C17H14N2O3 in P-1 | r2SCAN+rVV10 | per-atom electron population of the occupied C(2p) states 2.7 | C 2p-band center vs. VBM (occupied states) -5.23 eV | per-atom electron population of the occupied H(1s) states 0.7 | H 1s-band center vs. VBM (occupied states) -6.42 eV | per-atom electron population of the occupied O(2p) states 4.7 | O 2p-band center vs. VBM (occupied states) -4.23 eV
Pb₃SI₃Br(100) surface in P2₁/m, no. 11, I termination above I and Pb, from the bulk band edges | r2SCAN+rVV10 | surface ionization potential (IP) 6.3 eV
amorphous 75.4ZnO-9.3In₂O₃-15.3WO₃ (mol%) | r2SCAN with HSE06's shift (remark: a learned potential made the glass) | refractive index n at λ = 633 nm 2.087
In₂SbSe(110) surface in P4/mmm, no. 123, 11.9 Å film | DFT-HSE06 | work function φ 4.4 eV
TlY₂PuO₈ in Cmmm, no. 65 | DFT-r2SCAN | c-axis hole mass mh,c 1.1 m_e | hole effective mass along the b axis 1.3 m_e | effective hole mass parallel to a 2.6 m_e
Ra₂ZnSb₂ in Ibam, no. 72 | r2SCAN+rVV10 | ΔE_hull 0.0 meV/atom | energy of cohesion 3.09 eV atom⁻¹ | ρ 6.66 g/cm^3 | spin-orbit-corrected formation energy per atom -0.970 eV atom⁻¹
Ni3Mo2O8(SeO3) in P-1 | r2SCAN+U shifted to the HSE06 gap | threshold energy for direct absorption of 1 per micrometer 3.96 eV | computed optical absorption onset relative to Eg 0.43 eV | threshold energy for direct absorption of 10 per micrometer 4.32 eV | direct-transition absorption coefficient α(589 nm) 0.00 per μm | ideal solar cell efficiency η (thickness L = 0.5 μm, direct absorption) 0.1 %
AgBTe₂(102) surface in I4̄2d, no. 122 | DFT-r2SCAN | surface energy 0.3 J/m^2
CsSb₂O₄(PO₄) in C2/m, no. 12 | DFT-r2SCAN | C11 190 GPa | C12 44.1 GPa | C13 26.0 GPa | C22 165 GPa | C23 35.6 GPa | C33 194 GPa
ZrCo₆Ga₆ in Immm, no. 71 | DFT-r2SCAN | electronic density of states at the Fermi level N(EF) 0.25 per eV per atom
orthorhombic Ba₂LaCu₃O₇ | DFT-r2SCAN | main component Vzz of the EFG tensor at Ba -10.0 ×10²¹ V/m² | EFG asymmetry parameter η at the Ba site 0.72 | magnitude of the Ba quadrupole coupling constant 57.3 MHz | highest zero-field quadrupole resonance frequency of the Ba nuclei 31.0 MHz | main component Vzz of the EFG tensor at La -12.9 ×10²¹ V/m² | EFG asymmetry parameter η at the La site 0.19
Na₃Bi₂NpSe₆ in C2/m, no. 12 | r2SCAN+rVV10 | ΔE_hull 0.0 meV/atom | energy of cohesion 3.62 eV atom⁻¹ | ρ 6.26 g/cm^3 | spin-orbit-corrected formation energy per atom -1.082 eV atom⁻¹
SrMgSbF in P4/nmm, at 300 K | DFT-r2SCAN | frequency at which the normalised accumulated lattice thermal conductivity reaches 50% 54 1/cm | frequency at which the normalised accumulated lattice thermal conductivity reaches 90% 211 1/cm
YPt₂In(100) surface in P2₁/m, no. 11, 10.5 Å film | MS-B86bl (remark: doubtful: it includes the strain energy of another functional's geometry) | surface energy 0.8 J/m^2
ZnMnIn₂O₆ in R3, no. 146 | r2SCAN+U | ΔE_hull 50 meV/atom | ρ 6.67 g/cm^3
Li₂O in Fm3̄m, no. 225, +4.5% uniaxial strain along [111], other dimensions held | HSE06@PBE | computed minimum vertical band gap 6.683 eV